First-principles data

r2SCAN+rVV10 gives CuEuRb2Cl6 (space group No. 139) an enthalpy of formation of -2.05 eV atom⁻¹.
r²SCAN gives GaMg2Sc (space group No. 123) an average Bader volume per Sc atom of 14.1 Å^3, an average Bader volume per Mg atom of 11.1 Å^3 and an average Bader volume per Ga atom of 38.9 Å^3.
r²SCAN gives Au4PdMg2 (space group No. 139) an enthalpy of formation of -0.46 eV atom⁻¹.
r²SCAN gives Ag2BaSiO4 (space group No. 23) an elastic stiffness constant C44 of 34.4 GPa, an elastic stiffness constant C55 of 34.2 GPa and an elastic stiffness constant C66 of 17.3 GPa.
r²SCAN gives La3SbO3 (space group No. 12) a dNN(La–O) of 2.33 angstrom and a dNN(La–Sb) of 3.35 angstrom.
strained cells' stresses (r2SCAN+rVV10) predicts that palladium disulfide (PdS2) (space group No. 14) (temperature: 600, bands: hse06, carriers: electrons, doping: 19) has an AMSET input longitudinal modulus of 85 GPa.
HSEsol gives PtTe5 (space group No. 10) a lowest optical phonon frequency at Γ (imaginary shown as negative) of 31.38 cm^-1.
GGA-PBEsol predicts that AuPtSc (space group No. 107) has a lowest optical phonon frequency at Γ (imaginary shown as negative) of 90.00 cm^-1.
r2SCAN+rVV10 predicts that WS8Cl6 (space group No. 2) has an electron effective mass me* (11° off the b-axis) of 8.3 mₑ and a me* at 11° from a of 9.2 mₑ.
r²SCAN gives wilkmanite (Ni3Se4) (space group C2/m) an average Bader volume per Ni atom of 10.7 Å^3 and an average Bader volume per Se atom of 21.7 Å^3.
r²SCAN gives Cs3PuP2O8 (space group No. 12) an electron density-of-states effective mass of 12 mₑ, a Nc at 300 K of 1e+21 per cm³, a separation between the lowest conduction band and the next one of the same spin of 0.01 eV, an energy of the opposite-spin conduction band minimum above the CBM of 1.62 eV, a m*_DOS,h of 21 mₑ and an effective density of states for holes at T = 300 K of 2.5e+21 per cm³.
r2SCAN+rVV10 predicts that AuGeF6 (space group No. 2) has an enthalpy of formation of -2.01 eV atom⁻¹.
r2SCAN+rVV10 with HSE06 band edges gives a film of LaCuO2(01-12) (R-3m) on RbI(100) (Fm-3m) a VBO (LaCuO2 relative to RbI) of 0.783 eV and a CBO (LaCuO2 relative to RbI) of -0.00640 eV.
v2-sregTM predicts that Al5PtCo2Ir2 (space group No. 12) has a density of states within about 0.2 eV of the Fermi energy of 0.325 states/eV per atom.
r2SCAN+rVV10 predicts that Bi2Se2S (space group No. 62) has a distance to the convex hull of 9 meV atom⁻¹, an E_coh of 3.15 eV atom⁻¹, a volumetric mass density of 7.47 g/cm³ and a formation energy per atom including spin-orbit coupling of -0.326 eV atom⁻¹.
r²SCAN predicts that PtIrRuMo3 (space group No. 38) (at a pressure of 8 GPa) has an average volume per atom of 14.5 Å3/atom.
r2SCAN+rVV10 with HSE06 band edges predicts that an O vacancy in Sb2OTe2 (space group No. 12) (optimal growth conditions for forming the defect) (remark: further charges may be stable) has an E_form at the VBM (q = +2) of 0.28 eV.
r2SCAN+rVV10 predicts that CdCl2(0001) (R-3m)/GaN(111)A (F-43m) has a work of separation of 0.814 J/m^2, a shortest nearest-neighbor distance across the interface of 2.09 angstrom and an interface dipole (ID) of -0.743 eV.
r²SCAN gives an interstitial He atom in MgZn2-type Ru2Zr a M_tot(host cell + one He atom) − M_tot(host cell) of 0.00 μ_B.
r²SCAN gives Cd5Mg2S5Se2 (space group No. 160) a calculated band gap of 0.52 eV.
r²SCAN predicts that HfNaRbF6 (space group No. 163) has a cohesive energy including spin-orbit coupling of 5.11 eV atom⁻¹.
r²SCAN gives L12 Ni3Ge (space group Pm-3m) an average volume per atom of 11.0 Å3/atom.
r²SCAN predicts that Pt2PdSc3 (space group No. 123) has an enthalpy of formation of -1.18 eV atom⁻¹.
r2SCAN+rVV10 gives amorphous B42Si30N19O9 at 2.638 g/cm³ (remark: a learned potential made the glass; this method failed its lab check; its conductivities tend to be low) a κAF at 300 K of 1.02 W/m·K and a coefficient of thermal diffusivity at 300 K of 0.458 mm²/s.
r²SCAN gives Ca2La6CoRu (space group Fm-3m) a calcium 3d density of states at the Fermi energy per eV per calcium atom of 0.41, a lanthanum 5d density of states at the Fermi energy per eV per lanthanum atom of 1.19, a lanthanum 4f density of states at the Fermi energy per eV per lanthanum atom of 0.11, a cobalt 3d density of states at the Fermi energy per eV per cobalt atom of 0.27 and a ruthenium 4d density of states at the Fermi energy per eV per ruthenium atom of 0.18.
HSE predicts that a Se antisite on the Zn site in Zn3CdSe4 (space group No. 38) (atomic position 4e: 0.5, 0.25, 0.25) (remark: further charges may be stable) has an ε(2+/1+) − Ev of 0.11 eV, an Ec − ε(2+/1+) of 1.92 eV, an ε(1+/0) − Ev of 0.38 eV, an Ec − ε(1+/0) of 1.65 eV, an ε(0/2-) − Ev of 1.68 eV and an Ec − ε(0/2-) of 0.35 eV.
r²SCAN predicts that WBaO3F2 (space group No. 4) has a B0 of 47 GPa.
AM05 predicts that PbBeSb2 (space group No. 122) (+1% biaxial strain parallel to (100)) has a density of states within about 0.2 eV of the Fermi energy of 0.145 states/eV per atom, an energy relative to the unstrained structure of 1.139 meV atom⁻¹ and a mean in-plane normal stress in the tension-positive convention of 0.647 GPa.
the study of a defect (r2SCAN, against HSE06's band edges) predicts that a Si substitutional on S in thulium(III) sulfide (Tm2S3) (space group No. 11) has a defect formation energy for a midgap Fermi level, minimized over the allowed atomic chemical potentials of 1.96 eV.
LAK gives yttrium manganite (YMnO3) (space group No. 185) (r2SCAN+U relaxed structure) a calculated band gap of 1.17 eV. As measured, it has an optical gap of 1.28 eV (hexagonal, single crystal, 298 K, absorption edge).
r2SCAN with HSE06 band edges predicts that a C substitutional on O in monoclinic gallium oxide (4i position, fractional coordinates 0.5, 0, 0.76) (remark: further charges may be stable) has a number of singly occupied orbitals in the +4 charge state of 0.00, a number of singly occupied orbitals in the +3 charge state of 1, a number of singly occupied orbitals in the +2 charge state of 0.00, a number of singly occupied orbitals in the +1 charge state of 1, a number of singly occupied orbitals in the 0 charge state of 0.00 and a number of singly occupied orbitals in the -1 charge state of 1.
r²SCAN gives Al4B6O15 (space group R3) an elastic stiffness constant C11 of 165 GPa, an elastic stiffness constant C12 of 49.2 GPa, an elastic stiffness constant C13 of 69.1 GPa, an elastic stiffness constant C33 of 406 GPa, an elastic stiffness constant C44 of 96.1 GPa and an elastic stiffness constant C14 of -14.8 GPa.